We ran r²SCAN on InMgLiTe3 (Cc) and found that its unit cell volume is 808.1 Å³, its number of formula units Z is 4 and its volume per atom is 33.67 Å³.